r2SCAN with HSE06 band edges predicts that a hafnium vacancy defect in Hf$_3$SiO$_8$ in I-42m (Wyckoff position 4d (0, 0.5, 0.25), growth conditions most favorable for the defect) (remark: further charges may be stable) has a defect formation energy with E$_F$ halfway between the VBM and CBM of 1.51 eV.

DFT (r2SCAN) gives Y$_{16}$Mg$_3$Rh$_4$Al in R3m a μ$_{0M}$ of 0.042 T and a P(E$_F$) of 0.0 %.

r2SCAN+rVV10 with HSE06 band edges predicts that antimony on the aluminum site in In$_2$AlSb$_3$ in I-4m2 has a (+/2+) level relative to the valence band maximum of 0.15 eV, a (+/2+) level's depth below the conduction band minimum of 0.78 eV, a (0/+) level relative to the valence band maximum of 0.55 eV and a (0/+) level's depth below the conduction band minimum of 0.39 eV.

DFT (r2SCAN) gives cubic ThTaN$_3$ an average Bader volume of Th of 19.2 Å³, an average Bader volume of Ta of 8.7 Å³ and an average Bader volume of N of 12.8 Å³.

r2SCAN+rVV10 with HSE06 band edges gives an oxygen vacancy defect in alphaII-oxovanadium(V) phosphate (Wyck. 2c, x/a = 0.25, y/b = 0.25, z/c = 0.75) (remark: further charges may be stable) a ZPL position for electron capture by a center of charge +2 of 1.72 eV, a Franck–Condon shift for electron capture at charge +2 of 0.30 eV, an average vibrational quantum for electron capture by a centre of charge +2 of 101 meV, a classical energy barrier to non-radiative electron capture by the defect in charge state +2 of 1.70 eV, a luminescence band maximum for radiative capture of an electron by the defect with charge +2 of 1.42 eV and an emission bandwidth at 300 K for electron capture by a center of charge +2 of 0.42 eV.

optB86b-vdW predicts that cadmium telluromolybdate in P-42$_1$m has a theoretical smallest direct band-gap energy E$_g$,dir of 3.17 eV. When CdMoTeO6 (P-421m) is measured, the band gap is 3.59 eV (tetragonal).

DFT (r2SCAN) predicts that TiV$_5$Mo$_6$ in Immm has a principal EFG component V$_{zz}$ at the Ti site of -0.33 ×10²¹ V/m², a (V$_{xx}$ − V$_{yy}$)/V$_{zz}$ at the Ti site of 0.61, an unsigned quadrupole coupling constant (QCC) of Ti of 1.96 MHz and a Ti NQR frequency ν$_{NQR}$ (highest line) of 0.404 MHz.

r2SCAN+rVV10 predicts that SbAs$_3$Te$_6$ in R3m has a formation energy per atom of -0.02 eV atom⁻¹.

r2SCAN+rVV10 gives SrHgPaCl$_6$ in P-31c an electron effective mass m$_n$* (density of states) of 16 m₀, a N$_C$ (300 K) of 1.6e+21 cm^-3, an energy distance to the next-lowest conduction band with the same spin orientation of 0.00 eV, an energy separation to the opposite-spin conduction band minimum of 0.40 eV, a m$_h$* (DOS) of 12 m₀ and a hole effective density of states (Nv) at 300 K of 1.1e+21 cm^-3.

DFT (r2SCAN) gives Lu$_3$BiO$_3$ in C2/m a 44 component of the elastic stiffness tensor in Voigt notation of 43.7 GPa, a 55 component of the elastic stiffness tensor in Voigt notation of 52.4 GPa, a 66 component of the elastic stiffness tensor in Voigt notation of 56.2 GPa, a 15 component of the elastic stiffness tensor in Voigt notation of 10.7 GPa, a 25 component of the elastic stiffness tensor in Voigt notation of 6.6 GPa and a 35 component of the elastic stiffness tensor in Voigt notation of -14.3 GPa.

PET-OMAD-S (machine-learned potential) gives the (110) HgSnBi$_2$ surface in Fm-3m (8.1 Å slab) an E$_{surf}$ of 0.34 J/m².

DFT (r2SCAN) predicts that CoRh$_5$ in P4/mmm has a worst-axis resistivity scaling figure of merit ρ$_0$ × λ of 14.7 ×10⁻¹⁶ Ω m².